HSE06 gives Ti2GeSeS4 (P21/m) a calculated band gap of 0.00 eV.
PBEsol+D3(BJ) gives Li10N3Br (P-6m2) (biaxial ε_∥ = -1%, (0001) plane) a calculated direct band gap of 1.740 eV.